Computed values

* orthorhombic MnDy2SbO7 [Imma], element: Mn: PBEsol+U+V (U and V by linear response) (remark: 4f moments left out) largest magnetic moment on any atom calculated with PBEsol+U+V 3.49 μ_B